Simulation summary

compound, symmetry, theory, theoretical electronic band gap [eV]
Rb2PdI2Br2, Pmm2, HSE, 1.90
LiHF, No. 12, HSE, 9.33